Simulation summary

compound, symmetry, case, method, remark, result
tetragonal Tl2HgSnSe4 (thallium mercury tin selenide), "I-42m, No. 121", -, r²SCAN+SOC, -, spin splitting of the valence band 0.00 meV; conduction-band spin splitting 0.00 meV
Ba7W4O19, C2/m, -, an optimally tuned hybrid with spin-orbit coupling, -, theoretical bandgap energy 4.85 eV
Si0.69Al0.31O0.922N0.615 glass, -, -, r²SCAN+rVV10, a learned potential made the glass, Cahill–Pohl κ_min at room temperature 1.4 W/(m K); Cahill–Pohl κ_min in the high-temperature limit 1.9 W/(m K); longitudinal sound speed c_L 8.00 km s⁻¹; transverse sound speed c_T 4.74 km s⁻¹
TiPd6Bi, P4/mmm, -, r2SCAN, -, DOS at E_F with SOC 0.48 per eV per atom
monoclinic Sc2TiTe4 (scandium titanium telluride), "C2/m, No. 12", -, r²SCAN+rVV10, -, max. atomic-sphere spin moment m_s 1.28 μ_B
baryte (BaO4S), -, holes, HSE06+SOC, "The holes are so heavy that they may hop rather than move in bands, which the calculation assumes", Seebeck coefficient S at room temperature and doping concentration 1e+18 cm⁻³ 771 μV K⁻¹; Seebeck coefficient S at room temperature and doping concentration 1e+19 cm⁻³ 572 μV K⁻¹; Seebeck coefficient S at room temperature and doping concentration 1e+20 cm⁻³ 375 μV K⁻¹; Seebeck coefficient S at room temperature and doping concentration 1e+21 cm⁻³ 187 μV K⁻¹
tetragonal Pb2TiNbO6 (lead titanium niobium oxide), "P4/mmm, No. 123", "Ru_Ti, 1 out of 4", PET-OMat-S (machine-learned potential), -, substitution energy E_sub 5.30 eV
hexagonal AsLi2PSr2, "P-6m2, No. 187", -, r2SCAN, -, nearest-neighbour bond length d(Li–As) 2.56 Å; nearest-neighbour bond length d(Li–P) 2.56 Å; nearest-neighbour bond length d(Sr–P) 3.25 Å